According to G₀W₀@r2SCAN, barium tungsten sulfide (BaWS₄) (I4₁/a) (gap: G0W0, wavelength: 589, thickness: 500) has a one-shot GW gap Eg to which the spectrum is adjusted of 2.81 eV.

According to G₀W₀@r2SCAN, beta-LiGaO₂ (gap: G0W0, wavelength: 589, thickness: 500) has a one-shot GW gap Eg to which the spectrum is adjusted of 6.20 eV. As measured, LiGaO2 (Pna21) has a band gap of 5.2 eV.